## Ge3Si5 in P-43m, cubic, at 2 GPa
GW (G0W0@PBE) results
calculated band-gap energy: 0.87 eV

## Cs2TcBr6 in Fm-3m
hybrid DFT (HSE06) results
calculated lowest direct bandgap: 2.73 eV

## AuKZn3 in I4mm, tetragonal
DFT (r2SCAN) results
volume per atom: 21.4 Å3/atom

## KCu3As2 in R-3m
HSE06+D3 results
density ρ: 5.68 g/cc
E_compound − E_competing phases: 141 meV atom⁻¹

## Cl3CsRb2 in P-3m1, trigonal
DFT (PBEsol) results
volume per atom: 31.0 Å3/atom

## zircon-type O4PSc in I4_1/amd, tetragonal
DFT (r2SCAN) results
ε∞: 3.55
min. optical phonon freq.: 125 cm^-1
highest Γ-point phonon frequency including LO–TO splitting: 1203 cm^-1
largest principal refractive index: 1.97
largest principal Born effective charge of Sc: 4.13 e

## ZnBN in R-3m
r2SCAN+rVV10 results
magnetization M: 0.00 μB/atom

## RhTaW2 in P4/mmm, tetragonal
PET-OMat-S (machine-learned potential) results
remark: doubtful: the cell is unstable against strain in DFT
C11: 220.3 GPa
C12: 346.0 GPa
C13: 208.4 GPa
C33: 268.2 GPa
C44: 72.22 GPa

## galena (PbS) in Fm-3m, cubic, +3% biaxial strain in the (001) plane, other dimensions held
DFT (PBEsol) results
calculated direct band gap: 0.387 eV
experiment: unstrained PbS (rocksalt, Fm-3m): smallest direct gap = 0.41 eV (300 K)

## AlCoMgO4 in Imma, orthorhombic, ion: Mg, by: vacancy, directions: 3
r2SCAN (on a learned potential's structures, which DFT didn't relax again where its forces were small, with any size correction from that potential's own relaxations) results
3D percolation barrier for vacancy-mediated Mg migration: 1.07 eV

## TiTaN in P3m1
DFT (PBEsol) results
bulk modulus K: 247 GPa

## CrS2Tl in R3m, rhombohedral
r2SCAN+rVV10, averaged at 300 K results
average hole effective mass: 0.59 mₑ

## AuInZr2 in I4/mmm, tetragonal
PBEsol with the coupling to phonons results
Sommerfeld constant γ: 14.17 mJ/(mol K²)

## AlIr2Mn in P4/mmm, tetragonal
r2SCAN with spin-orbit coupling, self-consistent results
self-consistent r2SCAN magnetocrystalline anisotropy constant K: 2.15 MJ/m³
MAE per magnetic atom (r2SCAN, self-consistent): 0.738 meV

## Al3AsP2 in P3m1, trigonal
DFT (PBE) results
isotropic aggregate VS: 4.062 km/s
Debye temperature from elastic wave velocities: 480.8 K

## CY2 in R-3m, rhombohedral, +1.5% uniaxial strain along [0001]
DFT (PBEsol) results
remark: doubtful
Drude plasma frequency for light polarized along c: 1.714 eV

## monoclinic MoO4Zn
DD-r2SCANH with spin-orbit coupling results
calculated band-gap energy: 4.01 eV
experiment: band gap = 3.22 eV (wolframite)

## As4BrO6Rb in P6/mmm, hexagonal
the Wannier-Mott model (on r2SCAN's masses and permittivity) results
Wannier–Mott exciton Rydberg energy Ry*: 0.441 eV
Wannier exciton Bohr radius aX: 4.4 angstrom

## rock-salt CaS in Fm-3m, cubic
DFT (PBE) results
GH: 39.79 GPa
Young's modulus (Voigt–Reuss–Hill average): 96.99 GPa
C11: 125.2 GPa
C12: 23.61 GPa
C44: 33.76 GPa

## Al5PtTa2 in P4/mmm, tetragonal
DFT (PBEsol) results
DOS within ~0.2 eV of EF: 0.800 states/eV per atom
GH: 62.80 GPa
Young's modulus (Voigt–Reuss–Hill average): 165.6 GPa
C11: 228.5 GPa
C12: 146.3 GPa
C13: 99.97 GPa

## NiAs-type CuSn in P6_3/mmc, hexagonal
DFT (PBE) results
calculated band-gap energy: 0.00 eV

## F6KRa3 in R-3m, rhombohedral
rev-vdW-DF2 results
magnetization M: 0.00 μB/atom

## MoAg2 in Immm
EAM (force field) results
GH: 33.52 GPa
Young's modulus (Voigt–Reuss–Hill average): 91.91 GPa
νH: 0.371
polycrystalline longitudinal sound velocity: 4.050 km/s
isotropic aggregate VS: 1.834 km/s
Debye temperature from elastic wave velocities: 238.0 K

## AlBCs2S4 in C2, monoclinic
DD-r2SCANH with spin-orbit coupling results
difference between the lowest direct and fundamental band gaps (E_dir − Eg) in DD-r2SCANH: 0.32 eV

## hexagonal NiTe
AM05 results
remark: doubtful
avg. Fermi velocity vF: 5.318 10⁵ m/s

## Cs2Fe2K4O5 in C2/m, monoclinic
DFT (PBE) results
E_f: -1.25 eV per atom

## Mg6Ni23 in Fm-3m, cubic
DFT (r2SCAN) results
E_f: -0.05 eV per atom

## RuSiZr in P-62m, hexagonal
DFT (r2SCAN) results
magnetization M: 0.00 μB/atom

## Co3Zn in P63/mmc
DFT (r2SCAN) results
maximum local magnetic moment: 1.91 μ_B
magnetization: 1.37 T
unsigned degree of spin polarisation at EF: 64 %
ferromagnetic stabilization energy relative to the lowest competing magnetic order: 81 meV per magnetic atom

## Mg2S3SeZn2 in Amm2, orthorhombic, +2% biaxial strain in the (100) plane
HSE06@PBE results
calculated band-gap energy: 2.84 eV

## antiperovskite InNSc3
optB88-vdW results
DOS within ~0.4 eV of EF: 0.460 states/eV per atom

## Ge3Si4Sn in Pm, monoclinic, neutral native silicon interstitial (Si_i), under +0.75% of biaxial strain in the (100) plane (on the ordered crystal's own axes), 32-atom cell
DFT (PBE) results
largest atomic shift in the host crystal: 0.069 angstrom